| Formula | Space group | Case | Method | Remark | Result | measured |
|---|---|---|---|---|---|---|
| Sn3GeSe4 | Pm | -1.5% uniaxial strain along [010] | r2SCAN+rVV10 | - | lattice constant a 4.639 Å; lattice constant b 3.982 Å; lattice constant c 11.41 Å; density 5.867 g/cm³; mean distance to the nearest neighbour 2.675 Å; shortest distance from Se to its first shell of neighbours 2.550 Å | - |
| galaxite (Al$_{2}$MnO$_{4}$) | - | - | revPBE+D3 | D3 may have made this false | lattice constant a 8.207 Å | a = 8.241 Å (spinel) |